DFT results

When AlZrSi in Cmcm is calculated with r2SCAN, the energy above hull is 56 meV/atom, the cohesive energy is 5.26 eV/atom, the states at Fermi level is 0.46 per eV per atom, the unenhanced Sommerfeld coefficient is 3.24 mJ/(mol K²) and the density is 4.79 g/cm³. We ran r2SCAN on RuRh2In4 in I4/mmm and found that its energy above hull is 28 meV/atom, its cohesive energy is 4.19 eV/atom, its states at Fermi level is 0.43 per eV per atom, its unenhanced Sommerfeld coefficient is 7.14 mJ/(mol K²) and its density is 9.88 g/cm³. We ran r2SCAN on RuMoHf₂ in P4/mmm and found that its energy above hull is 86 meV/atom, its cohesive energy is 6.57 eV/atom, its states at Fermi level is 0.73 per eV per atom, its unenhanced Sommerfeld coefficient is 6.88 mJ/(mol K²), its density is 13.16 g/cm³ and its formation energy with spin-orbit coupling is -0.416 eV/atom. We ran r²SCAN+rVV10 on Zr₄SrTe₈ in C2/m and found that its energy above hull is 44 meV/atom, its cohesive energy is 4.71 eV/atom, its states at Fermi level is 0.42 per eV per atom, its unenhanced Sommerfeld coefficient is 12.9 mJ/(mol K²), its density is 5.51 g/cm³ and its formation energy with spin-orbit coupling is -1.167 eV/atom. We ran r2SCAN on Ga₄IrMg in C2/m and found that its energy above hull is 89 meV/atom, its cohesive energy is 3.64 eV/atom, its states at Fermi level is 0.24 per eV per atom, its unenhanced Sommerfeld coefficient is 3.42 mJ/(mol K²), its density is 8.08 g/cm³ and its formation energy with spin-orbit coupling is -0.275 eV/atom. When Pt₆RhFe₂ in C2/m is calculated with r2SCAN, the energy above hull is 64 meV/atom, the cohesive energy is 5.63 eV/atom, the states at Fermi level is 0.73 per eV per atom, the unenhanced Sommerfeld coefficient is 15.57 mJ/(mol K²), the density is 17.52 g/cm³ and the formation energy with spin-orbit coupling is -0.189 eV/atom. When bcc Fe in Im-3m is calculated with r2SCAN, the energy above hull is 0.0 meV/atom, the cohesive energy is 4.66 eV/atom, the states at Fermi level is 0.73 per eV per atom, the unenhanced Sommerfeld coefficient is 1.72 mJ/(mol K²) and the density is 7.88 g/cm³. In the lab, Fe (Im-3m) shows a cohesive energy of 99.5 kcal/mol (bcc, heat of sublimation), a Sommerfeld coefficient of 4.98 mJ/(mol K²) (α, low-temperature specific heat) and a density of 7.87 g/cm³ (α, bcc, 298 K). We ran r2SCAN on AuPdYCa in F4̄3m and found that its energy above hull is 70 meV/atom, its cohesive energy is 4.25 eV/atom, its states at Fermi level is 0.55 per eV per atom, its unenhanced Sommerfeld coefficient is 5.20 mJ/(mol K²), its density is 8.12 g/cm³ and its formation energy with spin-orbit coupling is -0.826 eV/atom. When Zn₆Ni in Cmcm is calculated with r2SCAN, the energy above hull is 48 meV/atom, the cohesive energy is 2.03 eV/atom, the states at Fermi level is 0.26 per eV per atom, the unenhanced Sommerfeld coefficient is 4.27 mJ/(mol K²) and the density is 7.72 g/cm³. We ran r2SCAN on V3CoNi4 in I4/mmm and found that its energy above hull is 52 meV/atom, its cohesive energy is 4.83 eV/atom, its states at Fermi level is 0.63 per eV per atom, its unenhanced Sommerfeld coefficient is 11.84 mJ/(mol K²) and its density is 8.21 g/cm³. We ran r2SCAN on Ti5NiSb3 in P63/mcm and found that its energy above hull is 4 meV/atom, its cohesive energy is 4.54 eV/atom, its states at Fermi level is 0.65 per eV per atom, its unenhanced Sommerfeld coefficient is 13.68 mJ/(mol K²), its density is 7.06 g/cm³ and its formation energy with spin-orbit coupling is -0.573 eV/atom. We ran r2SCAN on Pd₄Sr₂Sb₃P in P4̄m2 and found that its energy above hull is 48 meV/atom, its cohesive energy is 3.90 eV/atom, its states at Fermi level is 0.45 per eV per atom, its unenhanced Sommerfeld coefficient is 10.5 mJ/(mol K²), its density is 7.44 g/cm³ and its formation energy with spin-orbit coupling is -0.797 eV/atom. We ran r2SCAN on AlGaFe in Pmmm and found that its energy above hull is 12 meV/atom, its cohesive energy is 3.87 eV/atom, its states at Fermi level is 0.09 per eV per atom, its unenhanced Sommerfeld coefficient is 0.60 mJ/(mol K²) and its density is 5.46 g/cm³. We ran r²SCAN+rVV10 on Ba2Ag3SnBi4 in P-4m2 and found that its energy above hull is 64 meV/atom, its cohesive energy is 3.19 eV/atom, its states at Fermi level is 0.22 per eV per atom, its unenhanced Sommerfeld coefficient is 5.3 mJ/(mol K²), its density is 8.46 g/cm³ and its formation energy with spin-orbit coupling is -0.412 eV/atom. We ran r2SCAN on Zr3N2S in P63/mmc and found that its energy above hull is 77 meV/atom, its cohesive energy is 6.78 eV/atom, its states at Fermi level is 0.26 per eV per atom, its unenhanced Sommerfeld coefficient is 3.66 mJ/(mol K²) and its density is 6.68 g/cm³. When Ta₄ZrS₈ in P6₃/mmc is calculated with r2SCAN, the energy above hull is 0.0 meV/atom, the cohesive energy is 6.11 eV/atom, the states at Fermi level is 0.08 per eV per atom, the unenhanced Sommerfeld coefficient is 2.6 mJ/(mol K²), the density is 7.16 g/cm³ and the formation energy with spin-orbit coupling is -1.401 eV/atom. We ran r2SCAN on Np₂FrF₈ in C2/m and found that its energy above hull is 2 meV/atom, its states at Fermi level is 0.77 per eV per atom, its unenhanced Sommerfeld coefficient is 19.9 mJ/(mol K²), its density is 7.57 g/cm³ and its formation energy with spin-orbit coupling is -3.896 eV/atom. When Ag₃CuBa₄ in Pmm2 is calculated with r2SCAN, the energy above hull is 29 meV/atom, the cohesive energy is 2.76 eV/atom, the states at Fermi level is 0.75 per eV per atom, the unenhanced Sommerfeld coefficient is 14.16 mJ/(mol K²) and the density is 5.47 g/cm³. When CuTi16S32 in R3m is calculated with r2SCAN, the energy above hull is 8 meV/atom, the cohesive energy is 5.01 eV/atom, the states at Fermi level is 0.14 per eV per atom, the unenhanced Sommerfeld coefficient is 15.7 mJ/(mol K²) and the density is 3.23 g/cm³. We ran r2SCAN on Sn₃Pd₂La in Pbcm and found that its energy above hull is 7 meV/atom, its cohesive energy is 4.39 eV/atom, its states at Fermi level is 0.37 per eV per atom, its unenhanced Sommerfeld coefficient is 5.28 mJ/(mol K²), its density is 8.54 g/cm³ and its formation energy with spin-orbit coupling is -0.736 eV/atom. When PbAgBr₄ in P2₁/c is calculated with r²SCAN+rVV10, the energy above hull is 66 meV/atom, the cohesive energy is 2.65 eV/atom, the states at Fermi level is 0.72 per eV per atom, the unenhanced Sommerfeld coefficient is 10.20 mJ/(mol K²), the density is 5.61 g/cm³ and the formation energy with spin-orbit coupling is -0.572 eV/atom. When Nb₄AuP₂S₂₀ in C2/c is calculated with r²SCAN+rVV10, the energy above hull is 0.0 meV/atom, the cohesive energy is 4.36 eV/atom, the states at Fermi level is 0.12 per eV per atom, the unenhanced Sommerfeld coefficient is 7.8 mJ/(mol K²), the density is 3.50 g/cm³ and the formation energy with spin-orbit coupling is -0.669 eV/atom. When AuAgRh₂Mg₄ in R3̄m is calculated with r2SCAN, the energy above hull is 28 meV/atom, the cohesive energy is 3.46 eV/atom, the states at Fermi level is 0.43 per eV per atom, the unenhanced Sommerfeld coefficient is 8.08 mJ/(mol K²), the density is 7.92 g/cm³ and the formation energy with spin-orbit coupling is -0.464 eV/atom. When ScRhSi in Pnma is calculated with r2SCAN, the energy above hull is 0.0 meV/atom, the cohesive energy is 5.89 eV/atom, the states at Fermi level is 0.35 per eV per atom, the unenhanced Sommerfeld coefficient is 2.46 mJ/(mol K²) and the density is 6.12 g/cm³. We ran r2SCAN on AlNi₈Gd₃ in P6₃/mmc and found that its energy above hull is 49 meV/atom, its cohesive energy is 4.76 eV/atom, its states at Fermi level is 0.77 per eV per atom, its unenhanced Sommerfeld coefficient is 21.7 mJ/(mol K²) and its density is 9.12 g/cm³. When Ba₂SbAs in Cm is calculated with r²SCAN+rVV10, the energy above hull is 71 meV/atom, the cohesive energy is 3.78 eV/atom, the states at Fermi level is 0.02 per eV per atom, the unenhanced Sommerfeld coefficient is 0.24 mJ/(mol K²), the density is 5.39 g/cm³ and the formation energy with spin-orbit coupling is -1.202 eV/atom. When Lu5Ga3 in P63/mcm is calculated with r2SCAN, the energy above hull is 22 meV/atom, the cohesive energy is 4.32 eV/atom, the states at Fermi level is 1.10 per eV per atom, the unenhanced Sommerfeld coefficient is 20.72 mJ/(mol K²) and the density is 9.44 g/cm³. We ran r2SCAN on ZrRhPd2 in P4/mmm and found that its energy above hull is 28 meV/atom, its cohesive energy is 5.62 eV/atom, its states at Fermi level is 0.71 per eV per atom, its unenhanced Sommerfeld coefficient is 6.68 mJ/(mol K²) and its density is 10.76 g/cm³. When IrY₂PbO₈ in Cmmm is calculated with r2SCAN, the energy above hull is 82 meV/atom, the cohesive energy is 5.47 eV/atom, the states at Fermi level is 0.26 per eV per atom, the unenhanced Sommerfeld coefficient is 7.4 mJ/(mol K²), the density is 7.08 g/cm³ and the formation energy with spin-orbit coupling is -2.049 eV/atom. We ran r2SCAN on Ga₂Pt₈V in C2/m and found that its energy above hull is 90 meV/atom, its cohesive energy is 5.51 eV/atom, its states at Fermi level is 0.82 per eV per atom, its unenhanced Sommerfeld coefficient is 21.1 mJ/(mol K²), its density is 17.68 g/cm³ and its formation energy with spin-orbit coupling is -0.418 eV/atom. When PbTe₃ in Im3̄m is calculated with r²SCAN+rVV10, the energy above hull is 72 meV/atom, the cohesive energy is 2.83 eV/atom, the states at Fermi level is 0.36 per eV per atom, the unenhanced Sommerfeld coefficient is 3.36 mJ/(mol K²), the density is 7.38 g/cm³ and the formation energy with spin-orbit coupling is -0.134 eV/atom. When AuCuSb₃ in P6̄c2 is calculated with r2SCAN, the energy above hull is 136 meV/atom, the cohesive energy is 2.89 eV/atom, the states at Fermi level is 0.41 per eV per atom, the unenhanced Sommerfeld coefficient is 4.80 mJ/(mol K²), the density is 9.19 g/cm³ and the formation energy with spin-orbit coupling is 0.101 eV/atom.